Task: estimate the DFT (LDA) result for CsCl-type ScIr.
Answer: net magnetic moment μ 0.0 μB per atom

Task: estimate the r2SCAN+U+rVV10 result for iron oxyfluoride (Pmmn, No. 59).
Answer: net magnetic moment μ 0.0 μB per atom

Q: What does HSE06+D3 give for Cu2SnTe2S (Cmc21, No. 36)?
A: The net magnetic moment μ is 0.0 μB per atom.

Task: estimate the DFT-r2SCAN result for Ag2CdPuO6 (R-3).
Answer: net magnetic moment μ 0.2 μB per atom

Q: What does DFT-r2SCAN give for AgAlGe2As4 (I-4)?
A: The net magnetic moment μ is 0.0 μB per atom.

Q: What does DFT-r2SCAN give for Gd15LuBi16O48 (R3) (remark: the magnetic order is undecided)?
A: The net magnetic moment μ is 0.1 μB per atom.

Q: What does DFT-r2SCAN give for LiTlCuF6 (P-31c, No. 163)?
A: The net magnetic moment μ is 0.0 μB per atom.

Task: estimate the DFT-r2SCAN result for TiMoReS6 (P3m1, No. 156).
Answer: net magnetic moment μ 0.1 μB per atom

Task: estimate the DFT-r2SCAN result for Sc5Zn2Sb (I4/mcm, No. 140).
Answer: net magnetic moment μ 0.0 μB per atom

Task: estimate the DFT-r2SCAN result for Zr12ZnAl3 (Im-3m, No. 229).
Answer: net magnetic moment μ 0.0 μB per atom

Q: What does DFT-r2SCAN give for MnAu3 (Pmmn, No. 59)?
A: The net magnetic moment μ is 1.1 μB per atom.

Q: What does DFT-r2SCAN give for Nd2Tb4O8(O2) (P-1, No. 2) (remark: 4f moments left out)?
A: The net magnetic moment μ is 0.0 μB per atom.

Q: What does DFT-r2SCAN give for V3Si2 (P4/mbm, No. 127)?
A: The net magnetic moment μ is 0.2 μB per atom.

Task: estimate the DFT-r2SCAN result for K5AmMo4O16 (P2/m, No. 10).
Answer: net magnetic moment μ 0.2 μB per atom

Task: estimate the DFT-r2SCAN result for RhRuO4 (Cmmm, No. 65).
Answer: net magnetic moment μ 0.0 μB per atom

Task: estimate the HISS result for Fe2Zn2OSe3 (C222, No. 21) (in the Fe2Zn2OTe3 lattice) (remark: doubtful: it relaxed to a cell whose proportions differ from the given one's by over 8%).
Answer: net magnetic moment μ 0.0 μB per atom

Q: What does r2SCAN+rVV10 give for CsLaVSe4 (P21/m, No. 11)?
A: The net magnetic moment μ is 0.1 μB per atom.

Task: estimate the DFT-r2SCAN result for Hf5Zr3N2 (Ibam).
Answer: net magnetic moment μ 0.0 μB per atom

Q: What does DFT-r2SCAN give for K2HfOsO6 (Fm-3m, No. 225)?
A: The net magnetic moment μ is 0.0 μB per atom.

Task: estimate the DFT-r2SCAN result for LiGeBO3 (Cc).
Answer: net magnetic moment μ 0.0 μB per atom

Task: estimate the DFT-r2SCAN result for CaZn2(O2)(PO4)2 (C2/c).
Answer: net magnetic moment μ 0.0 μB per atom

Q: What does DFT-r2SCAN give for Cr13Mn3 (Amm2)?
A: The net magnetic moment μ is 0.1 μB per atom.

Task: estimate the DFT-PBEsol result for Rb2MgMnF6 (Fm-3m, No. 225) (AFM, alternating (111) planes).
Answer: net magnetic moment μ 0.0 μB per atom

Q: What does DFT-r2SCAN give for Ni7Cu4Zn (P63, No. 173) (remark: the magnetic order is undecided)?
A: The net magnetic moment μ is 0.3 μB per atom.

Q: What does DFT-r2SCAN give for GaCr2V2Se8 (Imm2, No. 44)?
A: The net magnetic moment μ is 0.7 μB per atom.

Task: estimate the DFT-r2SCAN result for VIrPt2 (Ama2, No. 40).
Answer: net magnetic moment μ 0.0 μB per atom

Task: estimate the TM result for MoTiSSe3 (Pm, No. 6) (in the HfTiSSe3 lattice).
Answer: net magnetic moment μ 0.3 μB per atom

Task: estimate the DFT-r2SCAN result for Hf2ZrN4 (Cmcm, No. 63).
Answer: net magnetic moment μ 0.0 μB per atom

Task: estimate the r2SCAN+U result for Cu2AsPO7 (Cm, No. 8).
Answer: net magnetic moment μ 0.0 μB per atom

Task: estimate the DFT-r2SCAN result for LaCoRhGa2 (P21/m, No. 11).
Answer: net magnetic moment μ 0.0 μB per atom

Task: estimate the DFT-r2SCAN result for Li3Ag2Cl6 (C2/m, No. 12).
Answer: net magnetic moment μ 0.1 μB per atom

Q: What does DFT-r2SCAN give for Co2Al3 (I4/mmm, No. 139) (remark: the magnetic order is undecided)?
A: The net magnetic moment μ is 0.0 μB per atom.